Simulation summary

- Ta3V6Hg2B16 (space group R-3m), (0001) surface: the study of adsorption in HSE06+D4 (starting from r2SCAN's structures) ΔE$_{ads}$ of O (HSE06-D4) 2.47 eV